{"compound": "CaGdTiNbO₇", "space_group": "Imma", "method": "DFT (r2SCAN)", "bulk modulus B0 [GPa]": 178}
{"compound": "Y₄SnGeTe₂", "space_group": "I4̄m2", "system": "119Sn Mössbauer spectroscopy", "method": "r²SCAN+rVV10", "δIS (Sn, rel. to CaSnO₃ or SnO₂) [mm/s]": 1.89, "Mössbauer quadrupole splitting of tin [mm/s]": 0.26, "tin electric field gradient (Vzz) [×10²¹ V/m²]": -3.16, "Sn quadrupolar asymmetry parameter ηQ": 0.00}
{"compound": "Cs₃Ac₃USe₈", "space_group": "R3̄m", "method": "r²SCAN+rVV10", "cesium electric field gradient (Vzz) [×10²¹ V/m²]": -9.74, "Cs quadrupolar asymmetry parameter ηQ": 0.16, "absolute value of eQV_zz/h at the cesium nucleus [MHz]": 0.808, "maximum cesium nuclear quadrupole resonance (NQR) frequency [MHz]": 0.173, "actinium electric field gradient (Vzz) [×10²¹ V/m²]": 16.1, "Ac quadrupolar asymmetry parameter ηQ": 0.26}
{"compound": "C₅H₄BrNO", "space_group": "Pna2₁", "method": "r²SCAN+rVV10", "E(VB) − E(VB−1) [eV]": 0.00}
{"compound": "GaAlSSe₂", "space_group": "Cc", "system": "under biaxial strain of -4.5% in the (001) plane", "method": "OFR2", "volume [Å³/atom]": 21.7}
{"compound": "LiO(101̄0) [P6₃/mmc] grown on SnSe(010) [Cmcm]", "method": "r²SCAN+rVV10 with HSE06 band edges", "ΔEv (LiO relative to SnSe) [eV]": -0.53, "ΔEc (LiO relative to SnSe) [eV]": 3.35}
{"compound": "2H-MoTe2", "space_group": "P63/mmc", "system": "Mo on Te's site", "method": "hybrid DFT (HSE06)", "remark": "further charges may be stable", "ε(+1/0) − Ev [eV]": 0.49, "Ec − ε(+1/0) [eV]": 0.72, "ε(0/−1) − Ev [eV]": 0.61, "Ec − ε(0/−1) [eV]": 0.60}
{"compound": "Ca₂ZnMoN₄", "space_group": "Pmn2₁", "method": "DFT (r2SCAN)", "mean Bader basin volume V_Bader of Ca [Å³]": 13.2, "mean Bader basin volume V_Bader of Zn [Å³]": 12.3, "mean Bader basin volume V_Bader of Mo [Å³]": 12.1, "mean Bader basin volume V_Bader of N [Å³]": 17.3}
{"compound": "C₇H₆BFO₃", "space_group": "P1̄", "method": "r²SCAN+rVV10", "average phonon frequency of the C atoms [cm-1]": 863, "average phonon frequency of the H atoms [cm-1]": 1674, "average phonon frequency of the B atoms [cm-1]": 885, "average phonon frequency of the O atoms [cm-1]": 481, "average phonon frequency of the F atoms [cm-1]": 351}
{"compound": "PbHfO₃ (lead hafnium oxide)", "space_group": "Amm2", "method": "LAK", "me* [m₀]": 0.35}
{"compound": "ZrPtAl", "space_group": "P-62c", "method": "PBEsol + spin-orbit coupling", "ρ(300 K) [μΩ cm]": 150.0}
{"compound": "CaZnOS", "space_group": "Cmc21", "method": "DFT (r2SCAN)", "Kurtz–Perry effective second-harmonic generation coefficient dKP [pm/V]": 1.15, "largest second-harmonic generation d coefficient for all-parallel polarisations [pm/V]": 2.51, "Miller's rule coefficient Δ [pm/V]": 0.032}
{"compound": "RuGa on GaAs(110)", "method": "r²SCAN with HSE06 band edges", "remark": "this method failed its lab check", "Ec − EF at the interface [eV]": 0.84, "EF − Ev at the interface [eV]": 0.38}
{"compound": "LaLuO₃ (lanthanum lutetium oxide)", "space_group": "Pnma", "system": "(001) slab, outermost layer 2 O, subsurface O", "method": "DFT (r2SCAN)", "calculated band gap at the surface [eV]": 3.45}
{"compound": "Cu₂P₄S₁₁", "space_group": "C2", "method": "DFT (r2SCAN)", "rigidity modulus [GPa]": 20, "modulus of elasticity in tension [GPa]": 48}
{"compound": "SrCaAuSb", "space_group": "F4̄3m", "method": "LDA (VWN)", "remark": "doubtful", "me* [m₀]": 0.32}
{"compound": "Ca₂Pd₅Sn", "space_group": "I4mm", "method": "DFT (r2SCAN)", "formation enthalpy [eV/atom]": -0.64}
{"compound": "BaSnF₄ (barium tin tetrafluoride)", "space_group": "Amm2", "method": "DFT (r2SCAN)", "conduction-band density-of-states effective mass [m₀]": 0.59, "conduction band effective density of states Nc at 300 K [cm^-3]": 1.1e+19, "CB1–CB2 separation [eV]": 2.63, "effective mass (holes) [m₀]": 2.2, "density of states effective mass of holes [m₀]": 2.6, "valence-band effective DOS at 300 K [cm^-3]": 1.1e+20}
{"compound": "BaMgSnTe₃", "space_group": "P2₁/m", "method": "r²SCAN+rVV10 shifted to the HSE06 gap", "n(589 nm) at 6° from c": 3.12, "n(589 nm) nearly ⊥ bc": 3.46, "nb(589 nm)": 3.60}
{"compound": "alpha-cobalt metal", "space_group": "P6₃/mmc", "system": "(0001) slab", "method": "DFT (r2SCAN)", "vacuum work function [eV]": 5.00, "expt.": "work function = 5.2 eV (single crystal, (0001) face, angle-resolved photoemission)"}
{"compound": "Sr₂YPt₄Ga₃", "space_group": "P4̄m2", "method": "DFT (r2SCAN)", "avg. Bader charge (Sr) [e]": 1.42, "avg. Bader charge (Y) [e]": 1.64, "avg. Bader charge (Pt) [e]": -1.34, "avg. Bader charge (Ga) [e]": 0.29}
{"compound": "C6H10Ba2O12S2", "space_group": "P21/m", "method": "hybrid DFT (HSE06)", "calculated bandgap [eV]": 4.77}
{"compound": "HfSnS₃", "space_group": "Pnma", "system": "p-type transport", "method": "r²SCAN + spin-orbit coupling", "remark": "The undoped crystal's own electrons and holes change the coefficient by 10 μV/K or more up to 10¹⁸ per cm³ at 900 K, and the second set's often at heavier doping and lower temperature too. Those values hang on the gap, and on giving electrons and holes the same relaxation time. r2SCAN usually makes a gap too narrow. HSE06 gives these bands a gap of 1.67 eV", "900 K Seebeck coefficient when doped to 1e+18 carriers per cubic centimeter [μV/K]": 630, "900 K Seebeck coefficient when doped to 1e+19 carriers per cubic centimeter [μV/K]": 444, "900 K Seebeck coefficient when doped to 1e+20 carriers per cubic centimeter [μV/K]": 250, "900 K Seebeck coefficient when doped to 1e+21 carriers per cubic centimeter [μV/K]": 85}
{"compound": "Y2Co2Al", "space_group": "Immm", "method": "DFT (r2SCAN)", "unscreened free-carrier plasma energy ħω_p [eV]": 3.44, "lowest bare plasma energy over all polarisations [eV]": 2.76, "lowest plasmon energy ħω_pl [eV]": 13.96, "localised surface plasmon Q factor (−ε1/ε2) for 633 nm light": 0.08, "αs (opaque sample) [%]": 44, "visible light transmittance of a 10 nm film [%]": 26}
{"compound": "HoPSe4", "space_group": "P-1", "method": "r²SCAN+rVV10", "remark": "4f levels left out", "calculated direct band gap [eV]": 1.50}
{"compound": "TmAu(111) [Pm3̄m]/CuI(111)A [F4̄3m] junction, lattice match 2", "method": "r²SCAN+rVV10", "remark": "this method failed a lab check: work of separation", "work per unit area to separate the interface into two free surfaces [J/m²]": 1.66}
{"compound": "HfNbGe", "space_group": "I4/mmm", "method": "DFT (r2SCAN)", "remark": "metallic, and in good metals electrons carry most of the heat", "Pugh's ratio B/G": 2.28, "vl [km/s]": 4.88, "transverse sound velocity [km/s]": 2.57, "Debye sound velocity vD [km/s]": 2.87, "TD [K]": 325, "minimum lattice thermal conductivity κ_min [W/(m K)]": 0.80}
{"compound": "SrH₂(011) [Pnma] grown on SrS(100) [Fm3̄m]", "method": "r²SCAN+rVV10 with HSE06 band edges", "ΔEv (SrH₂ relative to SrS) [eV]": -0.370, "ΔEc (SrH₂ relative to SrS) [eV]": 0.424}
{"compound": "Mo₃Rh₅", "space_group": "Amm2", "method": "DFT (r2SCAN)", "real part of the relative permittivity at 633 nm": 0.20, "Im(ε) at 633 nm": 45}
{"compound": "Pu₂SeF₄", "space_group": "R3̄m", "method": "r²SCAN+U", "formation enthalpy [eV/atom]": -3.69}
{"compound": "La₂Co₃Sn", "space_group": "R3̄m", "method": "DFT (r2SCAN)", "maximum ρλ over the transport axes [×10⁻¹⁶ Ω m²]": 23.5, "transport spin polarization Pt [%]": 24}
{"compound": "Na₂ThAs₂", "space_group": "P3̄m1", "method": "r²SCAN+rVV10", "E_above_hull [meV atom⁻¹]": 0.0, "cohesive energy of the solid [eV/atom]": 3.98, "ρ [g/cc]": 5.45, "formation energy with SOC [eV/atom]": -1.034}